Computed values

| formula | symmetry | functional | result |
|---|---|---|---|
| Hg₄Hf₅N₄ | P-3m1 | DFT-r2SCAN | unit-cell volume (13 atoms) 210.1 Å³ |
| Si2CGe | I-42d | DFT (LDA) | volume of the conventional unit cell (Z = 4) 230.9 Å³ |
| W2Ta | Cmcm | MACE-MPA-0 (machine-learned potential) | cell volume 200.4 Å³; number of atoms in the cell 12 |
| NpB₂C | R-3m | PET-OMat-S (machine-learned potential) | unit-cell volume (hexagonal axes) 393.6 Å³; number of formula units Z 9 |
| Hf3B2N | P-3m1 | DFT-r2SCAN | conventional cell volume (6 atoms) 78.64 Å³ |
| IrCu | R-3m | SevenNet-l3i5 (machine-learned potential) | unit-cell volume (hexagonal axes, Z = 3) 81.73 Å³ |
| Sc4Co5RhSn4 | Pm | DFT-r2SCAN | cell volume V 231.8 Å³; number of atoms in the cell 14 |
| Sc₂MgS₄ | R3m | DFT-HSE06 | cell volume (hexagonal axes) 476.0 Å³; number of formula units Z 3; volume per atom 22.67 Å³ |
| GeV₂Te₄ | I-4m2 | PET-OMat-S (machine-learned potential) | unit cell volume (14 atoms) 367.9 Å³ |
| LaTi₂O₅F | Cm | DFT-r2SCAN | cell volume (Z = 2) 241.6 Å³ |
| TiTaSi₄ | P2₁/m | SevenNet-l3i5 (machine-learned potential) | cell volume (Z = 2) 178.0 Å³ |
| LaCo₂As₂ | I4/mmm | PET-OMat-S (machine-learned potential) | unit cell volume (10 atoms) 174.4 Å³; volume per atom 17.44 Å³ |
| Sc₂V | P-6m2 | PET-OMat-S (machine-learned potential) | unit cell volume (3 atoms) 59.44 Å³; volume per atom 19.81 Å³ |
| TaWMoC₃ | P3m1 | MACE-MPA-0 (machine-learned potential) | cell volume V (Z = 1) 64.36 Å³ |
| Ni₅F₁₂ | C2/m | r2SCAN+U | unit-cell volume (Z = 2) 379.1 Å³; volume per atom 11.15 Å³ |
| Sc₂TaRu₃ | Cmmm | DFT-r2SCAN | unit cell volume (Z = 2) 192.7 Å³; volume per atom 16.06 Å³ |
| Ca2MnGeO6 | P21/c | DFT-r2SCAN | unit cell volume (Z = 2) 207.0 Å³; volume per atom 10.35 Å³ |
| Mg₄As₂BrCl | P2/m | PBE+D3 | unit-cell volume (8 atoms) 178.7 Å³; volume per atom 22.33 Å³ |
| YRhIn₂ | Cmcm | CHGNet 0.3.0 (machine-learned potential) | volume of the conventional unit cell 355.3 Å³; number of formula units Z 4 |
| Li₇VO₆ | R3 | DFT-PBEsol | unit cell volume (hexagonal axes) 358.3 Å³; number of formula units Z 3 |
| CsAg₃Se₂ | C2/m | r2SCANh | volume of the conventional unit cell 636.2 Å³; number of formula units Z 4 |
| Ni₃Sb | Pm-3m | PET-OMat-S (machine-learned potential) | unit cell volume 51.54 Å³; number of formula units Z 1 |
| Ag14AuGa | Amm2 | DFT-r2SCAN | conventional cell volume 550.7 Å³; number of atoms in the cell 32; volume per atom 17.21 Å³ |
| Ag₂MnSnSe₄ | I-42m | r2SCAN+rVV10 | unit-cell volume (Z = 2) 425.3 Å³ |
| Li2OsO3 | C2/m | DFT-r2SCAN | conventional cell volume 213.6 Å³; number of formula units Z 4 |
| NiAs-type PtSn | P6₃/mmc | DFT-HSE06 | volume of the unit cell (4 atoms) 80.67 Å³; volume per atom 20.17 Å³ |
| LiCa₃Ni | Pnma | DFT-r2SCAN | cell volume 576.8 Å³; number of atoms in the cell 20 |
| Ru₂AlSi | P4/mmm | DFT-r2SCAN | unit cell volume (Z = 1) 50.84 Å³; volume per atom 12.71 Å³ |
| Al4PSb3 | Pmm2 | DFT-r2SCAN | unit-cell volume 215.9 Å³; number of formula units Z 1; volume per atom 26.99 Å³ |
| Hg₄Zn₆SeSTe₈ | Cm | DFT-PBEsol | unit cell volume 1160 Å³; number of formula units Z 2 |
| AuSi | Immm | DFT-r2SCAN | volume of the unit cell (8 atoms) 146.1 Å³ |
| VPdS₂ | P-6m2 | MACE-MPA-0 (machine-learned potential) | unit cell volume 65.21 Å³; number of atoms in the cell 4 |